PbCa2Sb2 (Immm, No. 71) by MACE-MPA-0 (machine-learned potential) => volume of the conventional unit cell 306.6 Å³, number of formula units Z 2
PbCs3Sb3 (Cm, No. 8) by r²SCAN => volume of the conventional unit cell (Z = 2) 648.1 Å³, volume per atom 46.29 Å³
AuNaF6 (R-3, No. 148) by BEEF-vdW => volume of the conventional unit cell (hexagonal axes) 348.9 Å³, number of atoms in the cell 24
CuNiBa2 (R3m, No. 160) by r²SCAN => volume of the conventional unit cell (hexagonal axes) 412.0 Å³, number of atoms in the cell 12, volume per atom 34.33 Å³
CoPtPd2Si4 (Pm) by GGA-PBEsol => volume of the conventional unit cell (8 atoms) 110.4 Å³
ZnMgSi (P6_3/mmc, No. 194) by HSEsol => volume of the conventional unit cell (6 atoms) 106.1 Å³
AlGa2ScN4 (Cmmm, No. 65) by TPSS => volume of the conventional unit cell 156.7 Å³, number of atoms in the cell 16
Ba3Sr4 (I4/mmm) by r2SCAN+D4 => volume of the conventional unit cell 828.0 Å³, number of atoms in the cell 14, volume per atom 59.15 Å³
Zn3Pd2Ir (Cmmm, No. 65) by r²SCAN => volume of the conventional unit cell (Z = 2) 164.9 Å³
ZnPd2Ti (I4/mmm, No. 139) by GGA-PBEsol => volume of the conventional unit cell (8 atoms) 114.0 Å³
MoBa3O6 (P-1, No. 2) by r²SCAN => volume of the conventional unit cell (20 atoms) 332.8 Å³
Rb6Mn2O5 (C2/m) by PBE+U => volume of the conventional unit cell 635.2 Å³, number of formula units Z 2, volume per atom 24.43 Å³